Simulation summary

r²SCAN gives Ba5B4TeO14 (P4/mnc) a B–O nearest-neighbor distance of 1.35 Å, a Te–O nearest-neighbor distance of 1.89 Å and a Ba–O nearest-neighbor distance of 2.63 Å. r2SCAN+U predicts that CuMnCr2O6 (P1) has a Mn–O nearest-neighbor distance of 1.88 Å, a Cu–O nearest-neighbor distance of 1.93 Å and a Cr–O nearest-neighbor distance of 1.94 Å. r2SCAN+U+rVV10 gives Tl3MnCl7 (P4/mbm) a Mn–Cl nearest-neighbor distance of 2.27 Å and a Tl–Cl nearest-neighbor distance of 3.18 Å. r2SCAN+rVV10 predicts that C15H17AgN2O2S (P-1, No. 2) has a C–H nearest-neighbor distance of 1.08 Å, a C–N nearest-neighbor distance of 1.34 Å, a C–C nearest-neighbor distance of 1.38 Å, an O–S nearest-neighbor distance of 1.45 Å and an Ag–N nearest-neighbor distance of 2.10 Å. r²SCAN predicts that Co7Fe (Pmmm, No. 47) has a Co–Co nearest-neighbor distance of 2.46 Å and a Fe–Fe nearest-neighbor distance of 2.49 Å. r²SCAN predicts that AlTa14 (P4_2/mnm, No. 136) has a Ta–Ta nearest-neighbor distance of 2.61 Å and a Ta–Al nearest-neighbor distance of 2.72 Å. r²SCAN predicts that CoPt3 (P-6m2, No. 187) has a Co–Pt nearest-neighbor distance of 2.60 Å and a Pt–Pt nearest-neighbor distance of 2.73 Å. r²SCAN gives As4Cu2Hf2Pd2Ti (Pm, No. 6) a Cu–As nearest-neighbor distance of 2.38 Å, a Pd–As nearest-neighbor distance of 2.50 Å, a Ti–As nearest-neighbor distance of 2.55 Å and a Hf–As nearest-neighbor distance of 2.72 Å. r²SCAN gives F8HgLi2Sn (Cmmm, No. 65) a Li–F nearest-neighbor distance of 1.95 Å, a Sn–F nearest-neighbor distance of 1.95 Å and a Hg–F nearest-neighbor distance of 2.07 Å. r2SCAN+rVV10 predicts that NaSe2Tl3 (C2/m, No. 12) has a Na–Se nearest-neighbor distance of 2.82 Å and a Tl–Se nearest-neighbor distance of 3.00 Å. r2SCAN+U+rVV10 gives CoF3O (C2/m, No. 12) an O–O nearest-neighbor distance of 1.21 Å and a Co–F nearest-neighbor distance of 1.91 Å. r2SCAN+rVV10 gives Ag2AsSSe2 (Cmc2_1, No. 36) an As–S nearest-neighbor distance of 2.19 Å, an As–Se nearest-neighbor distance of 2.38 Å and an Ag–Se nearest-neighbor distance of 2.56 Å. r²SCAN predicts that Al2Au6Pd (C2/m, No. 12) has an Au–Al nearest-neighbor distance of 2.58 Å and a Pd–Al nearest-neighbor distance of 2.66 Å. r²SCAN predicts that B2 lithium auride has a Li–Au nearest-neighbor distance of 2.68 Å. r²SCAN gives ZrRu2P2 (I4/mmm) a P–P nearest-neighbor distance of 2.23 Å, a Ru–P nearest-neighbor distance of 2.32 Å and a Zr–P nearest-neighbor distance of 3.01 Å. r2SCAN+rVV10 gives AlF3H6N2 (C2/m, No. 12) a N–H nearest-neighbor distance of 1.02 Å and an Al–F nearest-neighbor distance of 1.77 Å.